r2SCAN run on rhombohedral BaCa2Al9 in #166, Al 2p core level, reference: aluminium, in space group 225 finished: binding energy relative to the Fermi level = 72.32 eV, BE shift = -0.38 eV, core-level binding energy shift due to initial-state effects = -0.32 eV, screening contribution to the core-level shift = -0.06 eV
HSE06 run on rhombohedral NaCa3(CO3)4 in #155 finished: calculated single-spin-channel band gap = 6.99 eV
r2SCAN+rVV10 with HSE06 band edges run on Fm-3m K2Se(110) covered by Pnma GdAlO3(100), lattice match 3 (remark: 4f levels left out) finished: VBM of the film relative to the substrate = -1.50 eV, CBM of the film relative to the substrate = 2.38 eV
r2SCAN run on rhombohedral Ir2Ag3 in #166 finished: DOS near EF (about ±0.2 eV) = 0.821 states/eV per atom
PBEsol run on tetragonal YCo2Ge2 in #139, +1.5% biaxial strain parallel to (001) finished: lowest zone-centre optic mode frequency (negative when imaginary) = 141.8 cm⁻¹
HSE06 run on rhombohedral Pd2CuSn4 in #166 finished: lowest zone-centre optic mode frequency (negative when imaginary) = 51.40 cm⁻¹
r2SCAN + spin-orbit coupling run on NbSe2Br2 in C2/m, holes (remark: The undoped crystal's own electrons and holes change the coefficient by 10 μV/K or more up to 10¹⁹ per cm³ at 900 K, and the second set's often at heavier doping and lower temperature too. Those values, of which some even have their sign reversed, hang on the gap, and on giving electrons and holes the same relaxation time. r2SCAN usually makes a gap too narrow. HSE06 gives these bands a gap of 1.73 eV) finished: highest power factor normalised by the relaxation time at 300 K = 10 ×10¹⁰ W/(m K² s), highest power factor normalised by the relaxation time at 600 K = 18 ×10¹⁰ W/(m K² s), highest power factor normalised by the relaxation time at 900 K = 18 ×10¹⁰ W/(m K² s)
r2SCAN run on Ba2MgPd3As4 in P-4m2 finished: σ_abs/V for a small spherical nanoparticle in water at λ = 400–700 nm = 21 μm²/μm³, σ_abs/V for a small spherical nanoparticle in water at λ = 700–1350 nm = 11 μm²/μm³
HSE06 run on TaIrZn2 in I-4m2, (100) surface, 6.3 Å film finished: calculated bandgap = 0.00 eV
r2SCAN run on monoclinic TiSnO4 in #8 (remark: signs depend on the cell's orientation) finished: piezo coefficient d31 = 2.0 pC/N, piezo coefficient d32 = -2.1 pC/N, piezo coefficient d33 = 3.9 pC/N, piezo coefficient d35 = -2.8 pC/N
PBEsol run on hexagonal Zr4SnC2Sb in #187, at p = 6 GPa finished: DOS near EF (about ±0.2 eV) = 0.440 states/eV per atom
HSE06 run on MnInCrS4 in Imma finished: calculated Eg^dir = 2.25 eV
HSE06 run on monoclinic C2H4N4S in #14 finished: calculated Eg^dir = 4.52 eV, calculated fundamental gap including spin–orbit effects = 4.47 eV
r2SCAN run on orthorhombic Co2NiRh in #51 finished: nearest-neighbour spacing d(Co–Co) = 2.46 Å, shortest Co–Rh distance = 2.52 Å, shortest Co–Ni distance = 2.54 Å
HSE06+D3 run on TaNb2VS10 in Pm finished: calculated bandgap = 1.54 eV
r2SCAN and HSE06 run on monoclinic Pb2Cu(BO3)2 in #14 finished: strongest IR peak position = 1257 cm⁻¹, infrared intensity IIR of the strongest IR-active phonon = 2891 km/mol, total infrared intensity = 9042 km/mol, highest infrared-active longitudinal optical mode frequency = 1354 cm⁻¹